MnNbZn$_6$ in P4/mmm, #123; HSE06 hybrid DFT; lowest zone-centre optic mode frequency (negative when imaginary): 111.8 1/cm
In3PAsSb in P3m1; r2SCAN meta-GGA; lowest zone-centre optic mode frequency (negative when imaginary): 35.53 1/cm; Tr(κ$_L$)/3 at room temperature: 12.67 W/m·K; 300 K lattice thermal conductivity (LTC) transverse to the c axis: 13.39 W/m·K; lattice thermal conductivity κ$_L$ along c at room temperature: 11.23 W/m·K; direction-averaged lattice contribution to the thermal conductivity at room temperature with every element isotopically pure: 12.71 W/m·K
In$_2$SnSTe$_2$ in P3m1, #156, cell parameters taken from In$_2$GeSTe$_2$; r2SCAN meta-GGA; lowest zone-centre optic mode frequency (negative when imaginary): 35.72 1/cm
InAl$_2$B$_2$N$_5$ in Imm2, #44, -3% strain applied along the [001] axis; HSE06 hybrid DFT; lowest zone-centre optic mode frequency (negative when imaginary): 144.2 1/cm
PdAl in Pmmn, #59, cell parameters taken from NiAl; r2SCAN meta-GGA; lowest zone-centre optic mode frequency (negative when imaginary): 116.0 1/cm
TaGaOCl4 in C2; r2SCAN+rVV10; lowest zone-centre optic mode frequency (negative when imaginary): 15.90 1/cm
ordered In$_{0.25}$Ga$_{0.625}$Al$_{0.125}$As in P3m1, #156; PET-MAD-S 1.6 (machine-learned potential); lowest zone-centre optic mode frequency (negative when imaginary): 27.19 1/cm; Tr(κ$_L$)/3 at room temperature: 16.65 W/m·K; 300 K lattice thermal conductivity (LTC) transverse to the c axis: 20.10 W/m·K; lattice thermal conductivity κ$_L$ along c at room temperature: 9.743 W/m·K; direction-averaged lattice contribution to the thermal conductivity at room temperature with every element isotopically pure: 16.86 W/m·K
ordered Mg$_{0.25}$Zn$_{0.25}$Hg$_{0.5}$Se$_{0.25}$Te$_{0.75}$ in Pmm2, #25; MACE-MPA-0 (machine-learned potential); lowest zone-centre optic mode frequency (negative when imaginary): 27.52 1/cm
TaSbO$_5$ in P4/nmm, #129; MACE-MPA-0 (machine-learned potential); lowest zone-centre optic mode frequency (negative when imaginary): -54.45 1/cm
MgNi$_2$Al in P4/mmm, #123, under uniaxial strain of +2.25% in the [110] direction, other dimensions fixed; AM05; lowest zone-centre optic mode frequency (negative when imaginary): 161.6 1/cm